Simulation summary

| compound | space group | case | experiment | functional | remark | result |
|---|---|---|---|---|---|---|
| amorphous Si2N2O | - | W on Si's site, mean over sites | - | r2SCAN | the same calculation in HSE06 failed its lab check in oxides; a learned potential made the glass | (+2/+1) thermodynamic transition level above the valence band edge -0.02 eV; (+1/0) thermodynamic transition level above the valence band edge 1.28 eV; (0/−1) thermodynamic transition level above the valence band edge 2.43 eV |
| Sr2Au4Sn3Ge | P-4m2, no. 115 | - | - | r2SCAN | - | Sr 4d PDOS at E_F (states/eV/Sr atom) 0.34; Au 5d PDOS at E_F (states/eV/Au atom) 0.10; Sn 5s PDOS at E_F (states/eV/Sn atom) 0.051; Sn 5p PDOS at E_F (states/eV/Sn atom) 0.50; Ge 4s PDOS at E_F (states/eV/Ge atom) 0.094; Ge 4p PDOS at E_F (states/eV/Ge atom) 0.39 |
| C10H18MnN2O8 | P2_1/c, no. 14 | - | - | r²SCAN+rVV10 | - | Mn quadrupolar coupling constant C_Q (absolute value) 17.9 MHz; highest ν_NQR(Mn) 5.21 MHz |
| scandium oxysulfide | P6_3/mmc, no. 194 | - | - | the study of doping limits (r²SCAN, against HSE06's band edges) | - | n-type Fermi-level limit below E_C -0.51 eV; p-type Fermi level limit above E_v 0.03 eV; doping limit (lesser of n-type and p-type) -0.51 eV |
| SbAl3N2P2 | P3m1 | - | - | r2SCAN | - | ΔE_f -0.5 eV atom⁻¹ |
| MgNi2Cu3 | P6/mmm, no. 191 | Li dopant on a Mg site, site fraction 1/6 | - | r2SCAN | - | energy of substitution 0.8 eV |
| ZnGa2Al | P4/mmm, no. 123 | - | - | r2SCAN | - | average net Bader charge per Zn atom 0.08 e; average net Bader charge per Ga atom -0.32 e; average net Bader charge per Al atom 0.56 e |
| KNa2P | Pmmn, no. 59 | ε_biax = +0.75% in the (001) plane | - | HSE06 | - | volume 28 A^3/atom |
| Ta2Ru | P-3m1, no. 164 | Hf dopant on a Ta site (next to 5 Ru and 3 Ta), site fraction 1/24 | - | r2SCAN | - | unit cell dimension a 4.534 angstrom; length of lattice vector c 5.521 angstrom; mean distance between the dopant and its 8 nearest neighbours 2.798 angstrom; relative variation of the volume per atom 0.440 % |
| C9H9NO2 | P-1, no. 2 | - | - | r²SCAN+rVV10 | - | 2p-projected electron count per C site in the occupied bands 2.7; barycentre of the filled part of the C 2p band referenced to the valence band edge E_v -5.10 eV; 1s-projected electron count per H site in the occupied bands 0.6; barycentre of the filled part of the H 1s band referenced to the valence band edge E_v -5.68 eV; 2p-projected electron count per O site in the occupied bands 4.4; barycentre of the filled part of the O 2p band referenced to the valence band edge E_v -3.79 eV |
| CaPdPt2O6 | Cmmm, no. 65 | - | - | r2SCAN | - | pressure coefficient of the highest-frequency mode 5.5 cm-1/GPa; mode Grüneisen parameter γ of the highest optical phonon 1.66; minimum mode Grüneisen parameter γ_min (ω ≥ 50 cm-1) 0.3; bulk modulus B 201 GPa |
| Sc2HfIr3 | Cmmm, no. 65 | - | - | Meep, on r²SCAN | - | dense L/S contrast of the mask 92.5 %; best focus (BF) difference between two pitches on the photomask 8.2 nm |
| In11Sb3O24 | P1, no. 1 | - | - | r²SCAN shifted to the HSE06 gap | - | long-wavelength refractive index 2.01; electronic part of the relative permittivity (ε_el) 4.02; real part of the complex refractive index at 589 nm 2.06; Δn(λ → ∞) 0.015; 589 nm birefringence 0.012; direct-transition absorption onset at α = 1 × 10⁴ cm⁻¹ 3.15 eV |
| PbSnSSe | Pmm2, no. 25 | - | - | r2SCAN | - | lowest optical-branch frequency at the BZ center (negative for an imaginary mode) -36.68 cm⁻¹ |
| Ga2B3 | C2/m | - | - | r2SCAN | - | volume 12 A^3/atom |
| Tl3TaO4 | Imm2, no. 44 | (001) slab | - | r2SCAN | - | surface energy per unit area 0.3 J/m^2 |
| K2S3 | Cmc21 | - | - | r²SCAN+rVV10 | - | average vibrational frequency of the potassium atoms 117 cm⁻¹; average vibrational frequency of the sulfur atoms 210 cm⁻¹ |
| Fr2NaCoH6 | P-3m1, no. 164 | - | - | r2SCAN | - | volume 19 A^3/atom |
| lead monoxide | I4/m, no. 87 | - | - | r²SCAN+rVV10 | - | shortest Pb–O bond length 2.22 angstrom |
| TiNi2Si6 | P-3m1, no. 164 | - | - | PET-OMat-S (machine-learned potential) | - | volume 14 A^3/atom |
| Li2MgZnN2 | R3m, no. 160 | - | - | PBEsol | - | lowest optical-branch frequency at the BZ center (negative for an imaginary mode) 199.6 cm⁻¹; relative permittivity ε_r (electronic contribution, averaged over directions) 5.928; zero-frequency electronic refractive index (directional average) 2.435 |
| CoCr(BO3)2 | R-3 | - | - | r²SCAN+U | - | main component V_zz of the EFG tensor at Co -1.24 ×10²¹ V/m²; EFG asymmetry parameter η at the Co site 0.77; Co quadrupolar coupling constant C_Q (absolute value) 12.5 MHz; highest ν_NQR(Co) 2.52 MHz; main component V_zz of the EFG tensor at Cr -1.37 ×10²¹ V/m²; EFG asymmetry parameter η at the Cr site 0.08 |
| Ba6SrZr(BO3)6 | R-3, no. 148 | vacant B site | - | r²SCAN with HSE06 band edges | further charges may be stable | zero-phonon line for hole capture in charge state -2 2.99 eV |
| LaSc2Zn | Immm, no. 71 | - | - | r2SCAN | - | Weiss temperature 35 K |
| Ag7Te2Br3 | Cmc2_1, no. 36 | (111) slab | - | r2SCAN | perhaps lowered by a distortion | surface energy per unit area 0.2 J/m^2 |
| 15R-zinc sulphide | - | [11-20] axis strained uniaxially by +3.6% | - | r2SCAN | - | ΔE vs. the undeformed cell 7.198 meV/atom; applied uniaxial stress (σ > 0 for tension) 3.239 GPa |
| CoPt3 | P4/nmm, no. 129 | cell parameters taken from CoMn3 | unstrained CoPt3 (Cu3Au type, Pm-3m): ordered moment = 1.64 μB (for Co, atomically ordered) | PBEsol | doubtful | largest on-site spin moment 0.855 μ_B |
| Ca6MgAl | I4/mmm, no. 139 | - | - | r2SCAN | - | main component V_zz of the EFG tensor at Mg -0.43 ×10²¹ V/m²; EFG asymmetry parameter η at the Mg site 0.00; Mg quadrupolar coupling constant C_Q (absolute value) 2.05 MHz; highest ν_NQR(Mg) 0.614 MHz; main component V_zz of the EFG tensor at Al 0.44 ×10²¹ V/m²; EFG asymmetry parameter η at the Al site 0.00 |
| K2NaAs | Cmcm, no. 63 | - | - | HSE06 | - | computed smallest direct gap 0.68 eV; bandgap calculated with spin–orbit coupling (SOC) 0.60 eV; density 2.13 g/cm³; E_compound − E_competing phases 47 meV/atom |
| CaLaPdAu | F-43m | (110) surface, 7.6 Å film | - | PBEsol | - | surface energy per unit area 0.8 J/m^2 |
| Y4CoAt5 | C2/m | - | - | r²SCAN+rVV10 | - | main component V_zz of the EFG tensor at Co -3.97 ×10²¹ V/m²; EFG asymmetry parameter η at the Co site 0.55; Co quadrupolar coupling constant C_Q (absolute value) 40.3 MHz; highest ν_NQR(Co) 8.37 MHz |
| La4PdIn | C2/c, no. 15 | - | - | r2SCAN | - | volume 31 A^3/atom |